BaSb<sub>2</sub>Te<sub>2</sub>S<sub>2</sub> (space group P2<sub>1</sub>/m) / r²SCAN / magnetic moment: 0.00 μB/formula unit
BaAu<sub>2</sub>VSe<sub>4</sub> (space group I222) / r2SCAN+rVV10 / total magnetic moment: 0.00 μB/formula unit
CsVTeO6 (space group C2) / HSE06 / net moment m per formula unit: 0.00 μ_B
LiAgF<sub>3</sub> (space group Pnma) / r²SCAN / total spin moment per formula unit: 0.00 μB
VMoF<sub>8</sub> (space group P2<sub>1</sub>/c) / r2SCAN+U+rVV10 (remark: the magnetic order is undecided) / total spin moment per formula unit: 0.00 μB
Ni<sub>2</sub>AlSi (space group P2<sub>1</sub>) / r²SCAN / magnetic moment: 0.00 μB per formula unit
VRuPt<sub>2</sub> (space group P4/mmm) / r²SCAN (remark: doubtful) / net magnetic moment: 0.37 μB per formula unit
Zr<sub>2</sub>CdIn<sub>3</sub> (space group Cmmm) / r²SCAN / magnetic moment: 0.00 μB/formula unit